First-principles data

We ran HSE06 + SOC on Y4N2Te2Se (space group C2/m) and found that its intrinsic charge-carrier density (n<sub>i</sub>, 600 K) is 3.3e+15 per cm³ and its intrinsic charge-carrier density (n<sub>i</sub>, 900 K) is 2e+17 per cm³.
We ran r²SCAN on AuFe<sub>2</sub>Sc<sub>8</sub> (space group C2/m, #12) (remark: elastically unstable) and found that its elastic stiffness constant C<sub>11</sub> is 114 GPa, its elastic stiffness constant C<sub>12</sub> is 46.0 GPa, its elastic stiffness constant C<sub>13</sub> is 41.1 GPa, its elastic stiffness constant C<sub>22</sub> is 114 GPa, its elastic stiffness constant C<sub>23</sub> is 46.1 GPa and its elastic stiffness constant C<sub>33</sub> is 98.9 GPa.